Within r2SCAN, TiW (Cmmm, orthorhombic) is found to have a modulus of rigidity of 54.8 GPa, a Young's modulus (Y) of 151 GPa, a Poisson ratio (ν) of 0.37, a crystal density of 12 g/cm³, a B of 196 GPa and a universal anisotropy index (5G_V/GR + KV/KR − 6) of 0.63.
Within r2SCAN, Ca2Ni4ZnGa3 (P-4m2, tetragonal) is found to have a nickel 3d occupation number per atom of 9.0, an EF-referenced center of mass of the occupied Ni 3d partial DOS of -1.87 eV, a zinc 3d occupation number per atom of 10, an EF-referenced center of mass of the occupied Zn 3d partial DOS of -7.35 eV, a gallium 4s occupation number per atom of 1.5 and an EF-referenced center of mass of the occupied Ga 4s partial DOS of -6.74 eV.